Calculated properties

r2SCAN gives TiMn2Ga (space group Fm-3m, #225) (biaxially strained by +2.4% in the (001) plane) (remark: doubtful) a lowest zone-centre optic mode frequency (negative when imaginary) of 167.5 cm⁻¹. r2SCAN+rVV10 predicts that scandium sesquiselenide (Sc2Se3) (space group P21/m, #11) has a specific heat at constant volume at 298 K of 0.358 kJ/(kg K).